Computed values

rhombohedral Dy3Na4ScTe8 in R-3m, rhombohedral was studied in HSE (remark: 4f levels left out), where its calculated band gap including spin-orbit coupling equals 1.34 eV. Within r²SCAN, trigonal EuHNiSb in P3m1, trigonal is found to have a calculated band gap including spin-orbit coupling of 0.00 eV. A random solid solution of Zn0.756Mg0.244Se in F-43m, cubic was studied in HSE, where its calculated band gap including spin-orbit coupling equals 2.59 eV and its calculated band-gap bowing equals 0.31 eV. orthorhombic AsFr3Tl in Cmcm, orthorhombic was studied in r²SCAN+rVV10, where its calculated band gap including spin-orbit coupling equals 0.00 eV.